DFT results

Y4GeAs2 [I-42d] by r²SCAN -> magnon bandwidth 710 meV